First-principles data

Zr2Mn3Ni [R-3m]; r2SCAN; ρ_calc: 7.03 g cm⁻³; energy above the convex hull of competing phases: 0 meV per atom; energy of cohesion: 4.53 eV atom⁻¹; N(EF): 0.55 per eV per atom
CuZrTe2 [P3m1]; r2SCAN+rVV10; ρ_calc: 6.72 g cm⁻³; energy above the convex hull of competing phases: 217 meV per atom; energy of cohesion: 4.36 eV atom⁻¹; N(EF): 0.43 per eV per atom
La2Co17 [R-3m]; PBE; ρ_calc: 8.48 g cm⁻³; energy above the convex hull of competing phases: 8 meV per atom; energy of cohesion: 4.97 eV atom⁻¹; N(EF): 1.19 per eV per atom
stannic selenide [P-3c1]; optB86b-vdW; ρ_calc: 5.51 g cm⁻³; energy above the convex hull of competing phases: 19 meV per atom; vs measured: SnSe2 (trigonal, P-3m1): density 6.01 g/cm³
ScTiH4 [P4/mmm]; r2SCAN; ρ_calc: 3.31 g cm⁻³; energy above the convex hull of competing phases: -4 meV per atom; energy of cohesion: 3.66 eV atom⁻¹; N(EF): 0.07 per eV per atom
CdNiO3 [R-3]; r2SCAN+U; ρ_calc: 6.70 g cm⁻³; energy above the convex hull of competing phases: 73 meV per atom
Ni2Zn3 [P4132]; r2SCAN; ρ_calc: 8.48 g cm⁻³; energy above the convex hull of competing phases: 66 meV per atom; energy of cohesion: 2.91 eV atom⁻¹; N(EF): 0.61 per eV per atom
Rb2GeS2 [P21/m]; r2SCAN+rVV10; ρ_calc: 3.41 g cm⁻³; energy of cohesion: 3.45 eV atom⁻¹; N(EF): 0.057 per eV per atom
dibismuth triselenide [P212121]; r2SCAN+rVV10; ρ_calc: 7.42 g cm⁻³; energy above the convex hull of competing phases: 61 meV per atom; energy of cohesion: 3.02 eV atom⁻¹; vs measured: Bi2Se3 (R-3m): cohesive energy 2.62 eV per atom (heats of formation); Bi2Se3 (hexagonal, R-3m): density 7.5 g/cm³ (298 K)
Sr3CaTiO6 [R-3c]; r2SCAN; ρ_calc: 4.73 g cm⁻³; energy above the convex hull of competing phases: 26 meV per atom; energy of cohesion: 5.88 eV atom⁻¹
Ca5CdSn3 [R-3m]; r2SCAN; ρ_calc: 4.02 g cm⁻³; energy above the convex hull of competing phases: 84 meV per atom; energy of cohesion: 2.99 eV atom⁻¹; N(EF): 0.53 per eV per atom
PbZnF6 [R-3]; PBE; ρ_calc: 5.21 g cm⁻³; energy above the convex hull of competing phases: -46 meV per atom; energy of cohesion: 3.43 eV atom⁻¹